Simulation summary

Formula & Symmetry & Theory & Unit cell volume (Z = 4) [Å³] \\
\hline
HfNF & F-43m & PET-OMAD-S (machine-learned potential) & 133.9 \\